{"formula": "rhombohedral VCu₃Se₂Te₂", "sg": "R3m", "xc": "HSE06 hybrid DFT", "unit-cell volume (hexagonal axes, 48 atoms) [Å³]": 1181}
{"formula": "B2 cobalt aluminide", "sg": "Pm3̄m", "xc": "r2SCAN meta-GGA", "unit-cell volume [Å³]": 22.50, "number of atoms in the cell": 2}